Calculated properties

formula, symmetry, case, method, remark, result, experiment
tetragonal Nb2GeSiSb2(001) slab, P-4m2, "top layer Sb, then Nb", r2SCAN, -, surface energy 0.9 J/m2, -
tetragonal La2Y2Ge2N, I4/mmm, -, r2SCAN, -, shear modulus 48.4 GPa; Young's modulus 121 GPa; Poisson ratio 0.25; density 5.86 g/cm³; hydrostatic bulk modulus 79.0 GPa; universal anisotropy index 0.57, -
triclinic AlIn3N2PAs, P1, "ε_[001] = -3%, uniaxial", HSE06, -, lowest optical phonon at the zone centre (negative if imaginary) 82.96 cm⁻¹, -
orthorhombic BaSrMgSbAs, Cmc21, absolute temperature 300 K, r2SCAN+rVV10, -, lattice thermal conductivity 2.1 W/(m K); isotopically pure lattice thermal conductivity 2.1 W/(m K); lattice thermal conductivity in 100 nm grains 1.5 W/(m K); lattice thermal diffusivity 1.7 mm²/s; isochoric heat capacity 1.20 MJ/(m³ K); heat capacity weighted anharmonic linewidth percent of frequency 1.4, -
Y3IrNi2, P4/mmm, -, HSE03, -, lowest optical phonon at the zone centre (negative if imaginary) 58.71 cm⁻¹, -
monoclinic Li7Sn3, P21/m, -, r2SCAN, -, interband ε2 (3 eV) 19; interband ε2 (5 eV) 5.2, -
tetragonal PrRhGe3, I4mm, electron carriers, HSE06, -, Seebeck coefficient at 300 K (doping 1e+18 per cm³) 0 μV/K; Seebeck coefficient at 300 K (doping 1e+19 per cm³) 0 μV/K; Seebeck coefficient at 300 K (doping 1e+20 per cm³) 0 μV/K; Seebeck coefficient at 300 K (doping 1e+21 per cm³) 0 μV/K, -
triclinic Cu3Nb2O8(001) slab, P-1, "top layer a half-occupied layer of Cu, then O", r2SCAN, -, filled surface states above valence top 0.18 eV; tensile surface stress averaged over directions 0.1 N/m, -
MoSi2-type Au2Al, I4/mmm, "molybdenum substituting for aluminum (Mo_Al), 1-in-9 replacement", MACE-MPA-0 (machine-learned potential), -, substitution energy 2.1 eV, -
orthorhombic KGdZnSe3, Cmcm, -, r2SCAN+rVV10, -, calculated least direct gap 2.54 eV, -
tetragonal YSc2Au2, P4/mbm, -, r2SCAN, -, mean Bader charge (Y) 1.13 e; mean Bader charge (Sc) 1.53 e; mean Bader charge (Au) -2.10 e, -
Ca2MnTaO6, P21/m, -, "HSE06 (on a learned potential's structures, which DFT didn't relax again where its forces were small, with any size correction from that potential's own relaxations, and in HSE06's lattice)", -, "migration barrier for interstitial H along the easiest path, by HSE06 0.676 eV", -
Ti4CN3, P-3m1, -, LDA, doubtful: it includes the strain energy of another functional's geometry, formation energy -1.7 eV/atom, -
stannite CuZn2InS4, I-42m, magnesium substituting for indium (Mg_In), r2SCAN with HSE06 band edges, further charges may be stable, zero phonon line (electron capture at charge 0) 1.68 eV; relaxation energy (electron capture at charge 0) 0.11 eV; emission peak if radiative (electron capture at charge 0) 1.57 eV; emission width at 300 K (electron capture at charge 0) 0.18 eV, -
orthorhombic Ti4GeN2, Cmcm, -, r2SCAN, -, states at the Fermi level per eV per atom of its element (Ti 3d) 0.72; states at the Fermi level per eV per atom of its element (Ge 4s) 0.005; states at the Fermi level per eV per atom of its element (Ge 4p) 0.12; states at the Fermi level per eV per atom of its element (N 2p) 0.051, -
orthorhombic La2YPt2AgIn3, Amm2, -, r2SCAN, -, permittivity at 633 nm (ε1) -4.6; permittivity at 633 nm (ε2) 17, -
orthorhombic VNiP, Pnma, dilute solid solution of manganese, r2SCAN, it replaces V; with a chemical potential of -1.41 eV for the replaced atom, heat of solution from its element -0.81 eV, -
tetragonal Sr2Ga3Al4Ge, P-4m2, -, r2SCAN, -, bulk modulus 60 GPa, -
tetragonal NbPd14In, P4/mmm, -, r2SCAN, -, states at the Fermi level per eV per atom of its element (Nb 4d) 0.85; states at the Fermi level per eV per atom of its element (Pd 4d) 0.76; states at the Fermi level per eV per atom of its element (In 5s) 0.097; states at the Fermi level per eV per atom of its element (In 5p) 0.36, -
tetragonal Ba2Zn4InAl3, P-4m2, -, r2SCAN, -, formation energy -0.3 eV/atom, -
rutile ZnF2, -, -, r2SCAN, -, lattice constant a 4.704 Å; lattice constant c 3.126 Å, "a = 4.72, c = 3.14 Å (rutile)"
monoclinic Tl2InNpS4, P2/m, -, r2SCAN+rVV10, -, magnetic moment 0.0 μB/atom, -
monoclinic C10H6Cd2Cl4CuN4O4, C2/c, -, r2SCAN+rVV10, -, nearest neighbours (C–H) 1.08 Å; nearest neighbours (C–O) 1.24 Å; nearest neighbours (C–N) 1.33 Å; nearest neighbours (Cu–O) 1.94 Å; nearest neighbours (Cd–O) 2.35 Å; nearest neighbours (Cd–Cl) 2.59 Å, -
tetragonal BiMnO4, I41/amd, -, HSE06, -, calculated least direct gap 2.16 eV, -
orthorhombic CuCo3Sn2S8, Imm2, -, r2SCAN, -, plasma frequency 0.66 eV; rms Fermi velocity 1.60 ×10⁵ m/s; resistivity times mean free path 206 ×10⁻¹⁶ Ω m²; lowest plasma frequency 0.33 eV; highest plasma frequency 0.89 eV; resistivity times mean free path along best axis 119 ×10⁻¹⁶ Ω m², -
orthorhombic InSb3S6, Cmc21, -, r2SCAN+rVV10, -, magnetic moment 0.0 μB/atom, -
tetragonal Rb2CrCl5, P4/mmm, -, HSE06, -, calculated band gap 3.0 eV, -
orthorhombic SrNiRh, Imma, -, r2SCAN, -, states at the Fermi level 0.62 per eV per atom, -
tetragonal MgCdSi2As4, I-4, "samarium substituting for cadmium (Sm_Cd), under the most favorable growth conditions for the defect", r2SCAN with HSE06 band edges, -, formation energy with Fermi level at valence band top (charge +1) 1.09 eV; formation energy with Fermi level at valence band top (charge 0) 2.74 eV; formation energy with Fermi level at valence band top (charge -1) 4.57 eV; formation energy with Fermi level at valence band top (charge -2) 6.66 eV; formation energy with Fermi level at valence band top (charge -3) 9.34 eV, -
monoclinic In8P3Sb5, Cm, "Cm ordering, 42% unlike pairs", r2SCAN, -, volume 31 Å³/atom, -
tetragonal Sc2V3Si4, P41212, -, r2SCAN, -, states at the Fermi level per eV per atom of its element (Sc 3d) 0.39; states at the Fermi level per eV per atom of its element (V 3d) 0.83; states at the Fermi level per eV per atom of its element (Si 3p) 0.075, -
triclinic V5Mo2Al2, P-1, -, r2SCAN, -, states at the Fermi level 0.82 per eV per atom, -